Calculations on BaY$_{4}$Ge$_{3}$Si$_{2}$O$_{17}$ (space group P2$_{1}$/m) with first-order quasi-harmonic phonons in HSE06 (with r2SCAN's k-mesh correction) yield a mean atomic volume at 300 K from the HSE06 hybrid functional with lattice vibrations included of 14.10 A^3/atom and a proportion of the positive thermal expansion contribution cancelled by negative-Grüneisen phonons at 300 K in HSE06 of 12 %.